## La8IrAu2C (P-1)
DFT-r2SCAN results
calculated VBM–CBM gap: 0.0 eV